We ran DFT (r2SCAN) on Mg2PtAu (P4/mmm) and found that its R(450 nm) is 75 %, its R(550 nm) is 76 %, its R(633 nm) is 78 % and its R(650 nm) is 78 %.
When trigonal RuIr2 (P-3m1, trigonal) is calculated with DFT (r2SCAN), the R(450 nm) is 75 %, the R(550 nm) is 76 %, the R(633 nm) is 76 % and the R(650 nm) is 77 %.
When hexagonal Ca10Pt7Ge3 (P63/mcm, hexagonal) is calculated with DFT (r2SCAN), the R(450 nm) is 37 %, the R(550 nm) is 54 %, the R(633 nm) is 58 % and the R(650 nm) is 58 %.
We ran DFT (r2SCAN) on cubic Ca2InSn (Fm-3m, cubic) and found that its R(450 nm) is 44 %, its R(550 nm) is 60 %, its R(633 nm) is 66 % and its R(650 nm) is 67 %.
We ran DFT (r2SCAN) on orthorhombic TmSnGe (Cmcm, orthorhombic) and found that its R(450 nm) is 50 %, its R(550 nm) is 50 %, its R(633 nm) is 56 % and its R(650 nm) is 56 %.
We ran DFT (r2SCAN) on tetragonal FeAgZn4 (P4/mmm, tetragonal) and found that its R(450 nm) is 64 %, its R(550 nm) is 60 %, its R(633 nm) is 64 % and its R(650 nm) is 65 %.
When monoclinic Sc6PtP2Se3 (C2/m, monoclinic) is calculated with DFT (r2SCAN), the R(450 nm) is 34 %, the R(550 nm) is 26 %, the R(633 nm) is 29 % and the R(650 nm) is 29 %.
When rhombohedral Mg3Rh2Sn2 (R-3m, rhombohedral) is calculated with DFT (r2SCAN), the R(450 nm) is 51 %, the R(550 nm) is 50 %, the R(633 nm) is 52 % and the R(650 nm) is 53 %.
We ran DFT (r2SCAN) on tetragonal Sc2InGe2 (P4/mbm, tetragonal) and found that its R(450 nm) is 57 %, its R(550 nm) is 55 %, its R(633 nm) is 56 % and its R(650 nm) is 56 %.
We ran DFT (r2SCAN) on tetragonal Mg2Cu (I4/mcm, tetragonal) and found that its R(450 nm) is 80 %, its R(550 nm) is 86 %, its R(633 nm) is 87 % and its R(650 nm) is 88 %.
When hexagonal Sc3Ru3GeP2 (P-62m, hexagonal) is calculated with DFT (r2SCAN), the R(450 nm) is 47 %, the R(550 nm) is 43 %, the R(633 nm) is 51 % and the R(650 nm) is 51 %.
We ran DFT (r2SCAN) on cubic NiCuZn2 (Fm-3m, cubic) and found that its R(450 nm) is 51 %, its R(550 nm) is 43 %, its R(633 nm) is 67 % and its R(650 nm) is 69 %.